When Y3AgAl8 (space group R3m) is calculated with r²SCAN, the principal EFG component Vzz at the Ag site is -0.87 ×10²¹ V/m² and the asymmetry parameter of the electric field gradient at Ag is 0.00.

We ran r²SCAN on ErPtGe (space group Pnma) and found that its principal EFG component Vzz at the Ge site is 6.87 ×10²¹ V/m², its asymmetry parameter of the electric field gradient at Ge is 0.15, its magnitude of e²qQ/h at the Ge site is 32.6 MHz and its highest pure quadrupole resonance frequency of germanium is 5.42 MHz.